Computed values

DFT-r2SCAN predicts that Co₅Th in #191 has a density ρ of 10.32 g/cm³ and an E_coh of 4.96 eV per atom.
r²SCAN+rVV10 predicts that delafossite CuRhO2 in R-3m has a density ρ of 7.12 g/cm³, a decomposition energy (negative if stable) of -27 meV per atom and an E_coh of 4.74 eV per atom.